First-principles data

With LDA, we obtain for BaMg [Fd-3m] a cell volume V of 523.9 Å³ and a number of atoms in the cell of 16.

Calculations on GeSbS2I [P21/m] with r²SCAN+rVV10 yield a cell volume of 271.4 Å³ and a number of formula units Z of 2.

With HSE06, we obtain for HfPdAl2 [P4/mmm] a volume of the unit cell of 66.35 Å³, a number of formula units Z of 1 and a volume per atom of 16.59 Å³.

With r²SCAN+D3(BJ), we obtain for K2NiF4-type Ca2SiO4 [I4/mmm] a cell volume (14 atoms) of 146.3 Å³ and a volume per atom of 10.45 Å³.

With r2SCAN, we obtain for CsRbPdF6 [P3m1] a volume of the unit cell (Z = 1) of 157.2 Å³ and a volume per atom of 17.47 Å³.

Calculations on SrGeN2 [P4/nmm] with PBE+D2 yield a unit cell volume (8 atoms) of 112.4 Å³ and a volume per atom of 14.05 Å³.

Calculations on BaPtTe [P63/mmc] with r²SCAN+rVV10 yield a unit-cell volume of 171.9 Å³ and a number of formula units Z of 2.

With SevenNet-0 (machine-learned potential), we obtain for Ir4Au5Ni [P4/mmm] a unit cell volume (10 atoms) of 156.9 Å³.

With PBE, we obtain for In2NP [P3m1] a volume of the conventional unit cell (4 atoms) of 83.95 Å³.

With r2SCAN, we obtain for Y2AlSi [Amm2] a cell volume of 187.7 Å³ and a number of formula units Z of 2.

Calculations on LiCaAs [P4/nmm] with PBEsol yield a unit-cell volume of 164.5 Å³ and a number of formula units Z of 2.

Calculations on SrTiO3 [P4mm] with r2SCAN yield a unit-cell volume (Z = 1) of 59.77 Å³ and a volume per atom of 11.96 Å³.